Simulation summary

compound  space group  system  functional  remark  result
Fm-3m Al(111) on I4/mcm Co2B(101)  -  -  r2SCAN+rVV10  -  work of separation (WoS) 4.07 J/m2; shortest interatomic distance across the interface 2.18 Å; work function of the film minus that of the substrate -0.383 eV
lanthanum iron oxide (La$_{3}$FeO$_{6}$)  Cmc2$_{1}$  -  r2SCAN+U and HSE06  -  frequency of the strongest IR mode 281 cm^-1; band strength A of the most intense IR absorption 941 km/mol; total IR intensity 8458 km/mol; highest polar LO phonon frequency 644 cm^-1
Sc$_{3}$ZrC$_{2}$S$_{2}$  P3m1  -  r2SCAN  -  Sc 3d projected DOS at the Fermi level (states/eV per Sc atom) 0.43; Zr 4d projected DOS at the Fermi level (states/eV per Zr atom) 0.57; C 2p projected DOS at the Fermi level (states/eV per C atom) 0.059; S 3p projected DOS at the Fermi level (states/eV per S atom) 0.046
face-centered cubic Al(100) on a B1 ThSe(100) substrate  -  -  r2SCAN+rVV10  -  work of separation (WoS) 1.30 J/m2; shortest interatomic distance across the interface 2.84 Å; work function of the film minus that of the substrate 1.69 eV
monoclinic KDyW$_{2}$O$_{8}$  -  -  r2SCAN  -  electron effective mass m* 4.00 m0
cubic zinc telluride  -  N incorporated on the Te sublattice next to N incorporated on the Te sublattice (NTe–NTe)  HSE06  the host may rearrange around N_Te–N_Te(+2)  E$_{bind}$ (positive means attraction) for p-type limit, E$_{F}$ = E$_{v}$ 2.30 eV
Ra2CmMoO6  I4/mmm  -  r2SCAN+U shifted to the HSE06 gap  -  static index of refraction (electronic only) 2.30; optical permittivity ε$_{opt}$ 5.27; refractive index n (λ = 589 nm) 2.48; long-wavelength birefringence 0.116; birefringence at a wavelength of 589 nm 0.112; photon energy hν at the 1 per micron onset of direct absorption 1.93 eV
LaAg$_{3}$Zn$_{2}$ intermetallic  Cmcm  -  r2SCAN  -  magnitude of C$_{Q}$(Zn) 4.56 MHz; highest-frequency Zn NQR line 1.36 MHz
thallium copper thorium selenide (TlCuThSe$_{3}$)  Cmcm  Nb incorporated on the Th sublattice (NbTh)  r2SCAN+rVV10 with HSE06 band edges  -  emission bandwidth at 300 K for hole capture by a center of charge -1 0.28 eV
niobium tungsten boride (NbWB$_{4}$)  R3m  (1+1) SL  MGGAC  -  density of electronic states g(E) within roughly 0.4 eV on either side of the Fermi level 0.230 states/eV per atom
strontium calcium silicide (SrCaSi)  P4/nmm  -  r2SCAN shifted to the HSE06 gap  -  ordinary refractive index at 589 nm 3.23; n$_{c}$(589 nm) 3.26
BiScTeO$_{6}$  P$\bar{3}$1c  temp. 300 K  r2SCAN  -  cubic force at classical thermal amplitudes (% of harmonic) 14; percentage of the inverse lifetime of heat-carrying phonons due to four-phonon collisions 8; tunnelling contribution as a percentage of thermal conductivity 11
TaCoNiPt intermetallic  F$\bar{4}$3m  -  EAM (force field)  -  cell volume per atom 13 Å^3/atom
Mn$_{4}$AlC$_{2}$As  P$\bar{6}$m2  FM  r2SCAN  -  magnetization M 1.1 μB/atom
rubidium magnesium chromium bromide (RbMgCrBr$_{6}$)  -  (11-20) film, ca. 10 Å thick, outermost bromine exchanged for chlorine  PBEsol  -  magnetization M 0.3 μB/atom
scandium nickel germanide (ScNi$_{6}$Ge$_{6}$)  Immm  -  r2SCAN  -  450 nm reflectance 46 %; 550 nm reflectance 50 %; 633 nm reflectance 50 %; 650 nm reflectance 51 %